Calculations on Ta3Co (Fm-3m) with PBE yield a unit-cell volume (16 atoms) of 259.8 Å³.